| crystal | space group | case | method | remark | result |
|---|---|---|---|---|---|
| L12 Zr3In | - | - | linear response in r2SCAN | - | electron-phonon coupling λ 0.43 |
| Zr3SnP | Cmcm, no. 63 | - | r²SCAN | - | states at Fermi level with spin-orbit coupling 0.60 per eV per atom |
| Ti3Pd2In3 | P-62m, no. 189 | - | r²SCAN | metallic, and in good metals electrons carry most of the heat | bulk over shear modulus 2.12; longitudinal sound speed 4.92 km/s; transverse sound speed 2.65 km/s; mean sound speed 2.95 km/s; Debye temperature 335 K; minimum lattice thermal conductivity 0.82 W/(m K) |
| SrSO4 | P21/c | at 300 K | r²SCAN | - | frequency below which heat is carried in 100 nm grains (90%) 165 cm-1 |